{"formula": "tetragonal MoCa₆O₈", "sg": "I4/mmm", "case": "O 1s level, reference: IrO2, in space group 136", "xc": "DFT (r2SCAN)", "initial-state CLS [eV]": -1.43}
{"formula": "T′-lanthanum cuprate", "case": "La 3d level, reference: fcc lanthanum, in space group 225", "xc": "DFT (r2SCAN)", "initial-state CLS [eV]": -3.66, "final-state screening contribution to the chemical shift [eV]": 3.88}